First-principles data

Cr3Si-type Mo3Al was studied in PBEsol, where its lowest optical phonon at the zone centre (negative if imaginary) equals 161.8 cm⁻¹, its mean linear thermal expansion coefficient at 300 K equals 5.847 10⁻⁶/K, its mean Grüneisen parameter at 300 K equals 1.676, its heat capacity at constant pressure at 300 K equals 91.20 J/(mol K) and its entropy at 298.15 K equals 100.48 J/(mol K). In experiments on it, the linear thermal expansion coefficient is 8 10⁻⁶/K (approximate). Within r2SCAN, orthorhombic GeSSe [I212121] is found to have a lowest optical phonon at the zone centre (negative if imaginary) of 57.79 cm⁻¹, a mean linear thermal expansion coefficient at 300 K of 12.04 10⁻⁶/K, a mean Grüneisen parameter at 300 K of 0.511, a heat capacity at constant pressure at 300 K of 68.46 J/(mol K) and an entropy at 298.15 K of 99.33 J/(mol K). tetragonal ordered Mg0.4Cd0.6S [I-4m2] was studied in PBEsol, where its lowest optical phonon at the zone centre (negative if imaginary) equals 44.40 cm⁻¹, its mean linear thermal expansion coefficient at 300 K equals 2.530 10⁻⁶/K, its mean Grüneisen parameter at 300 K equals 0.289, its heat capacity at constant pressure at 300 K equals 45.36 J/(mol K) and its entropy at 298.15 K equals 65.74 J/(mol K). rhombohedral Zr2N [R-3m] was studied in PBEsol, where its lowest optical phonon at the zone centre (negative if imaginary) equals 162.6 cm⁻¹, its mean linear thermal expansion coefficient at 300 K equals 5.712 10⁻⁶/K, its mean Grüneisen parameter at 300 K equals 1.198, its heat capacity at constant pressure at 300 K equals 64.65 J/(mol K) and its entropy at 298.15 K equals 71.88 J/(mol K). hexagonal Os2B3 [P63/mmc] was studied in PET-OMAD-S (machine-learned potential), where its lowest optical phonon at the zone centre (negative if imaginary) equals 88.76 cm⁻¹, its mean linear thermal expansion coefficient at 300 K equals 4.068 10⁻⁶/K, its thermal expansion coefficient across the c axis at 300 K equals 3.072 10⁻⁶/K, its thermal expansion coefficient along the c axis at 300 K equals 6.059 10⁻⁶/K, its mean Grüneisen parameter at 300 K equals 1.325 and its heat capacity at constant pressure at 300 K equals 84.65 J/(mol K). Within PBEsol, Nb2RuMo [Pmmm] is found to have a lowest optical phonon at the zone centre (negative if imaginary) of 109.2 cm⁻¹, a mean linear thermal expansion coefficient at 300 K of 6.387 10⁻⁶/K, a mean Grüneisen parameter at 300 K of 1.853, a heat capacity at constant pressure at 300 K of 96.80 J/(mol K) and an entropy at 298.15 K of 125.32 J/(mol K). Within PET-OMAD-S (machine-learned potential), cotunnite-type CaH2 [Pnma] is found to have a lowest optical phonon at the zone centre (negative if imaginary) of 121.2 cm⁻¹, a mean linear thermal expansion coefficient at 300 K of 16.05 10⁻⁶/K, a mean Grüneisen parameter at 300 K of 1.232, a heat capacity at constant pressure at 300 K of 39.00 J/(mol K) and an entropy at 298.15 K of 36.12 J/(mol K). In the lab, it shows a heat capacity of 41 J/(mol K) (298 K) and a standard entropy of 41.4 J/(mol K) (single crystal, 298 K). Within PET-OMAD-S (machine-learned potential), orthorhombic TiCoSi [Pnma] is found to have a lowest optical phonon at the zone centre (negative if imaginary) of 126.7 cm⁻¹, a mean linear thermal expansion coefficient at 300 K of 7.924 10⁻⁶/K, a mean Grüneisen parameter at 300 K of 1.493, a heat capacity at constant pressure at 300 K of 65.16 J/(mol K) and an entropy at 298.15 K of 67.65 J/(mol K).